{"compound": "rutile VO2", "space_group": "P42/mnm", "method": "PET-OMat-S (machine-learned potential)", "remark": "doubtful: it relaxed to a cell whose proportions differ from the given one's by over 8%", "cell volume [Å³]": 61.82, "number of formula units Z": 2, "volume per atom [Å³]": 10.30}
{"compound": "cubic indium monosulfide", "space_group": "Fm3̄m, cubic", "method": "MACE-MPA-0 (machine-learned potential)", "cell volume (8 atoms) [Å³]": 180.6}
{"compound": "monoclinic magnesium cadmium telluride Mg₂CdTe₃", "space_group": "Cc, monoclinic", "method": "r²SCANh", "cell volume [Å³]": 818.9, "number of formula units Z": 4}
{"compound": "trigonal Ta₂Mo₂SSe₇", "space_group": "P3m1, trigonal", "method": "rev-vdW-DF2", "cell volume (12 atoms) [Å³]": 251.8, "volume per atom [Å³]": 20.99}